First-principles data

When the MgNb2O6(100)/SnNb2O6(100) heterointerface is calculated with r2SCAN+rVV10 with HSE06 band edges, the hole barrier from MgNb2O6 into SnNb2O6 is -2.24 eV and the electron barrier from SnNb2O6 into MgNb2O6 is 0.46 eV.
When n-type carriers in Zn3BeO4 (Pmn21, orthorhombic) is calculated with HSE06 + SOC, the Seebeck coefficient at 600 K and a carrier concentration of 1e+18 cm⁻³ is -438 uV/K, the Seebeck coefficient at 600 K and a carrier concentration of 1e+19 cm⁻³ is -245 uV/K and the Seebeck coefficient at 600 K and a carrier concentration of 1e+20 cm⁻³ is -88 uV/K.
We ran r2SCAN+rVV10 and r2SCAN on BiSbS3 (Pnma, orthorhombic) and found that its average energy of the polar longitudinal-optic modes is 26 meV.
When ThOs2 (Fd-3m, cubic) is calculated with hybrid DFT (HSE06), the calculated band gap Eg is 0.00 eV.